Simulation summary

With r2SCAN+U, we obtain for CuMgMn<sub>3</sub>O<sub>8</sub> (C2/m, #12) a Mn–O nearest-neighbor distance of 1.89 Å, a Cu–O nearest-neighbor distance of 1.99 Å and a Mg–O nearest-neighbor distance of 2.04 Å.
With r2SCAN, we obtain for RaLuAgS<sub>3</sub> (C2/m, #12) an Ag–S nearest-neighbor distance of 2.60 Å, a Lu–S nearest-neighbor distance of 2.71 Å and a Ra–S nearest-neighbor distance of 3.11 Å.
Calculations on VPt (Pmma, #51) with r2SCAN yield a closest Pt–Pt contact distance of 2.70 Å, a V–Pt nearest-neighbor distance of 2.70 Å and a closest V–V contact distance of 2.70 Å.
Calculations on ScMg<sub>2</sub>SnC (P4/mmm, #123) with r2SCAN yield a Mg–C nearest-neighbor distance of 2.21 Å, a Sc–C nearest-neighbor distance of 2.27 Å and a Sc–Sn nearest-neighbor distance of 3.13 Å.
Calculations on NaCuTe (P4/nmm, #129) with r2SCAN yield a Cu–Te nearest-neighbor distance of 2.69 Å and a Na–Te nearest-neighbor distance of 3.17 Å.
With r2SCAN+rVV10, we obtain for Cs<sub>2</sub>Hg<sub>6</sub>S<sub>7</sub> (P4<sub>2</sub>nm, #102) a Hg–S nearest-neighbor distance of 2.37 Å and a Cs–S nearest-neighbor distance of 3.50 Å.
With r2SCAN, we obtain for Y<sub>3</sub>Cu<sub>4</sub>As<sub>4</sub>O<sub>2</sub> (I4/mmm, #139) an Y–O nearest-neighbor distance of 2.24 Å, a Cu–As nearest-neighbor distance of 2.41 Å and an Y–As nearest-neighbor distance of 3.06 Å.
Calculations on Ba<sub>3</sub>MnThS<sub>6</sub> (R-3c, #167) with r2SCAN+rVV10 yield a Mn–S nearest-neighbor distance of 2.61 Å, a Th–S nearest-neighbor distance of 2.79 Å and a Ba–S nearest-neighbor distance of 3.16 Å.
With r2SCAN+U, we obtain for SnMoF<sub>6</sub> (P-1, #2) a Mo–F nearest-neighbor distance of 1.95 Å and a Sn–F nearest-neighbor distance of 2.35 Å.
With r2SCAN, we obtain for CuScS<sub>2</sub> (P3m1, #156) a Cu–S nearest-neighbor distance of 2.26 Å and a Sc–S nearest-neighbor distance of 2.54 Å.
With r2SCAN+rVV10, we obtain for TlSr2AcS4 (P2/m) a Sr–S nearest-neighbor distance of 2.95 Å, an Ac–S nearest-neighbor distance of 2.99 Å and a Tl–S nearest-neighbor distance of 3.12 Å.
Calculations on Rb<sub>2</sub>NiPt<sub>2</sub>O<sub>6</sub> (C2/m, #12) with r2SCAN+U yield a Pt–O nearest-neighbor distance of 2.04 Å, a Ni–O nearest-neighbor distance of 2.09 Å and a Rb–O nearest-neighbor distance of 2.80 Å.
Calculations on HfTaMn (Imma, #74) with r2SCAN yield a Ta–Mn nearest-neighbor distance of 2.61 Å and a Hf–Mn nearest-neighbor distance of 2.95 Å.
With r2SCAN+U, we obtain for CuCr<sub>2</sub>O<sub>6</sub> (P-1, #2) a Cr–O nearest-neighbor distance of 1.61 Å and a Cu–O nearest-neighbor distance of 1.93 Å.
Calculations on SrFe<sub>2</sub>(SeO<sub>3</sub>)<sub>4</sub> (P2/m, #10) with r2SCAN+U yield a Se–O nearest-neighbor distance of 1.68 Å, a Fe–O nearest-neighbor distance of 1.99 Å and a Sr–O nearest-neighbor distance of 2.64 Å.
Calculations on InSbO3 (R-3) with r2SCAN+rVV10 yield a Sb–O nearest-neighbor distance of 1.98 Å and an In–O nearest-neighbor distance of 2.16 Å.